DFT results

With DFT (PBEsol), we obtain for β-Si₃N₄ (+2% biaxial strain in the (0001) plane) (remark: doubtful) a hole eff. mass (directional harmonic avg.) of 1.171 mₑ and a ΔE vs. the undeformed cell of 13.91 meV per atom. With DFT (PBEsol), we obtain for tetragonal Al₂InSb₃ (I4̄m2, no. 119) a hole eff. mass (directional harmonic avg.) of 0.118 mₑ. Calculations on rock-salt NaCl (Fm-3m) with r2SCAN meta-GGA yield a hole eff. mass (directional harmonic avg.) of 1.328 mₑ. With LDA (VWN), we obtain for cubic BiK₃ (Fm3̄m, no. 225) (at 1.5 GPa) (remark: doubtful) a hole eff. mass (directional harmonic avg.) of 0.194 mₑ. Calculations on InAlO3 (C2/m) with DFT (PBE) (remark: doubtful) yield a hole eff. mass (directional harmonic avg.) of 5.132 mₑ. With DFT (PBEsol), we obtain for w-AlN (+1% biaxial strain in the (10-10) plane, other dimensions held) a hole eff. mass (directional harmonic avg.) of 0.640 mₑ, a ΔE vs. the undeformed cell of 2.983 meV per atom and a mean in-plane stress σ∥ (positive = tensile) of 4.588 GPa. With vdW-DF-cx, we obtain for rhombohedral NbTaLi₂O₆ (R3, no. 146) (-1.5% biaxial strain in the (11-20) plane) (remark: doubtful) a hole eff. mass (directional harmonic avg.) of 2.086 mₑ. With mBJ, we obtain for rhombohedral ZnSiN₂ (R3̄m, no. 166) (+0.8% biaxial strain in the (0001) plane) a hole eff. mass (directional harmonic avg.) of 0.748 mₑ. With MS2, we obtain for half-Heusler SnNiTi (at 7.5 GPa) a hole eff. mass (directional harmonic avg.) of 0.866 mₑ. Calculations on triclinic AlCsSiO₄ (P1, no. 1) with RPBE (remark: doubtful) yield a hole eff. mass (directional harmonic avg.) of 7.779 mₑ. With DFT (PBEsol), we obtain for monoclinic GaInAl₃P₃As₂ (Pm, no. 6) a hole eff. mass (directional harmonic avg.) of 0.283 mₑ and an enthalpy of mixing ΔH_mix from the R3m end members In₄GaP₃As₂ and Al₄GaP₃As₂ of 6.600 meV per atom. With DFT (PBEsol), we obtain for orthorhombic FeS₂ (at 15 GPa) a hole eff. mass (directional harmonic avg.) of 0.610 mₑ.